According to r²SCAN, Ti2Sn [I4/mmm] has an optical dielectric constant (real part, 633 nm) of 1.6 and an ε″(633 nm) of 22. According to r2SCAN+rVV10, Sr$_{2}$CaYTe$_{4}$ [P2/m] has an optical dielectric constant (real part, 633 nm) of 4.4 and an ε″(633 nm) of 0.76. At the r²SCAN level, VFe$_{2}$Co [P4/mmm] shows an optical dielectric constant (real part, 633 nm) of 9.3 and an ε″(633 nm) of 24. According to r²SCAN, Sc3Sn4 [Cmcm] has an optical dielectric constant (real part, 633 nm) of 3.0 and an ε″(633 nm) of 19. At the r²SCAN level, ZrCoCuAl [F$\bar{4}$3m] shows an optical dielectric constant (real part, 633 nm) of 1.8 and an ε″(633 nm) of 15. At the r²SCAN level, ScAg3Zn8 [P3m1] shows an optical dielectric constant (real part, 633 nm) of -9.6 and an ε″(633 nm) of 24. According to r²SCAN, HfTiFe$_{2}$ [P4/mmm] has an optical dielectric constant (real part, 633 nm) of 21 and an ε″(633 nm) of 33. At the r²SCAN level, Sc$_{2}$Al$_{2}$Ge$_{2}$C [I4/mmm] shows an optical dielectric constant (real part, 633 nm) of 6.4 and an ε″(633 nm) of 25.